First-principles data

When CrIr3 (Pm-3m) (+2% uniaxial strain along [111]) is calculated with MACE-MPA-0 (machine-learned potential), the strain energy Es is 10.30 meV atom⁻¹ and the uniaxial stress (tension positive) is 11.52 GPa. We ran DFT-HSE06 on Sr3Ca4Sn4 (Immm, no. 71) and found that its calculated bandgap is 0.31 eV.